DFT results

According to HSE06 + SOC, free holes in magnesium selenite [Pnma] has a thermopower S with 1e+18 carriers/cm³ at 600 K of 745 μV/K, a thermopower S with 1e+19 carriers/cm³ at 600 K of 547 μV/K, a thermopower S with 1e+20 carriers/cm³ at 600 K of 349 μV/K and a thermopower S with 1e+21 carriers/cm³ at 600 K of 160 μV/K. According to r²SCAN + SOC, electrons in MgPtAu2O4 [P2/m] (remark: The undoped crystal's own electrons and holes change the coefficient by 10 μV/K or more up to 10¹⁹ per cm³ at 300 K, up to 10²⁰ at 600 K and up to 10²⁰ at 900 K, and the second set's often at heavier doping and lower temperature too. Those values, of which some even have their sign reversed, hang on the gap, and on giving electrons and holes the same relaxation time. r2SCAN usually makes a gap too narrow. HSE06 gives these bands a gap of 0.75 eV) has a thermopower S with 1e+18 carriers/cm³ at 600 K of 27 μV/K, a thermopower S with 1e+19 carriers/cm³ at 600 K of -22 μV/K, a thermopower S with 1e+20 carriers/cm³ at 600 K of -204 μV/K and a thermopower S with 1e+21 carriers/cm³ at 600 K of -101 μV/K. At the r²SCAN + SOC level, free holes in HgZn₃S₄ [P4̄3m] shows a thermopower S with 1e+18 carriers/cm³ at 600 K of 705 μV/K, a thermopower S with 1e+19 carriers/cm³ at 600 K of 507 μV/K, a thermopower S with 1e+20 carriers/cm³ at 600 K of 311 μV/K and a thermopower S with 1e+21 carriers/cm³ at 600 K of 132 μV/K. According to r²SCAN + SOC, electrons as charge carriers in CdZn₄Se₅ [R3m] has a thermopower S with 1e+18 carriers/cm³ at 600 K of -316 μV/K, a thermopower S with 1e+19 carriers/cm³ at 600 K of -140 μV/K and a thermopower S with 1e+20 carriers/cm³ at 600 K of -42 μV/K. At the r²SCAN + SOC level, free holes in BaCaMgSbP [Cmc2₁] (remark: The undoped crystal's own electrons and holes change the coefficient by 10 μV/K or more up to 10¹⁸ per cm³ at 900 K, and the second set's often at heavier doping and lower temperature too. Those values hang on the gap, and on giving electrons and holes the same relaxation time. r2SCAN usually makes a gap too narrow. HSE06 gives these bands a gap of 1.19 eV) shows a thermopower S with 1e+18 carriers/cm³ at 600 K of 593 μV/K, a thermopower S with 1e+19 carriers/cm³ at 600 K of 395 μV/K, a thermopower S with 1e+20 carriers/cm³ at 600 K of 205 μV/K and a thermopower S with 1e+21 carriers/cm³ at 600 K of 73 μV/K. At the r²SCAN + SOC level, free holes in α-gallium oxide [R3̄c] shows a thermopower S with 1e+18 carriers/cm³ at 600 K of 824 μV/K, a thermopower S with 1e+19 carriers/cm³ at 600 K of 626 μV/K, a thermopower S with 1e+20 carriers/cm³ at 600 K of 428 μV/K and a thermopower S with 1e+21 carriers/cm³ at 600 K of 237 μV/K. At the r²SCAN + SOC level, free holes in RbNaMgP₂O₇ [Cmc2₁] shows a thermopower S with 1e+18 carriers/cm³ at 600 K of 778 μV/K, a thermopower S with 1e+19 carriers/cm³ at 600 K of 580 μV/K, a thermopower S with 1e+20 carriers/cm³ at 600 K of 381 μV/K and a thermopower S with 1e+21 carriers/cm³ at 600 K of 177 μV/K. According to DFT-HSE06, electrons as charge carriers in rock salt dysprosium arsenide has a thermopower S with 1e+18 carriers/cm³ at 600 K of -10 μV/K, a thermopower S with 1e+19 carriers/cm³ at 600 K of -11 μV/K, a thermopower S with 1e+20 carriers/cm³ at 600 K of -13 μV/K and a thermopower S with 1e+21 carriers/cm³ at 600 K of -25 μV/K. According to HSE06 + SOC, electrons in NaBrO2·3H2O [P-1] has a thermopower S with 1e+18 carriers/cm³ at 600 K of -706 μV/K, a thermopower S with 1e+19 carriers/cm³ at 600 K of -507 μV/K, a thermopower S with 1e+20 carriers/cm³ at 600 K of -310 μV/K and a thermopower S with 1e+21 carriers/cm³ at 600 K of -123 μV/K. At the HSE06 + SOC level, free holes in RbSnIO₆ [P6₃22] (remark: The holes are so heavy that they may hop rather than move in bands, which the calculation assumes) shows a thermopower S with 1e+18 carriers/cm³ at 600 K of 807 μV/K, a thermopower S with 1e+19 carriers/cm³ at 600 K of 609 μV/K, a thermopower S with 1e+20 carriers/cm³ at 600 K of 411 μV/K and a thermopower S with 1e+21 carriers/cm³ at 600 K of 215 μV/K. According to HSE06 + SOC, electrons as charge carriers in magnesium cyanamide [P6₃/mmc] has a thermopower S with 1e+18 carriers/cm³ at 600 K of -666 μV/K, a thermopower S with 1e+19 carriers/cm³ at 600 K of -468 μV/K, a thermopower S with 1e+20 carriers/cm³ at 600 K of -274 μV/K and a thermopower S with 1e+21 carriers/cm³ at 600 K of -112 μV/K. According to r²SCAN + SOC, electrons as charge carriers in Cu₂CdSiTeSe₃ [Cm] (remark: The undoped crystal's own electrons and holes change the coefficient by 10 μV/K or more up to 10¹⁸ per cm³ at 900 K, and the second set's often at heavier doping and lower temperature too. Those values hang on the gap, and on giving electrons and holes the same relaxation time. r2SCAN usually makes a gap too narrow. HSE06 gives these bands a gap of 1.28 eV) has a thermopower S with 1e+18 carriers/cm³ at 600 K of -315 μV/K, a thermopower S with 1e+19 carriers/cm³ at 600 K of -149 μV/K and a thermopower S with 1e+20 carriers/cm³ at 600 K of -81 μV/K.